DFT results

CsNaNpBr₆ (space group P3̄1c) / r2SCAN+U / μ_0M_s 0.090 T
Co₅Ni₆Pd (space group Cmmm) / r2SCAN meta-GGA / μ_0M_s 1.25 T / spin polarization at the Fermi level -61 %
Fe₇Ni (space group I4/mmm) / r2SCAN meta-GGA / μ_0M_s 2.48 T / spin polarization at the Fermi level -32 %
BaCu(SeO₃)₂ (space group P2₁/c) / r2SCAN+U / μ_0M_s 0.074 T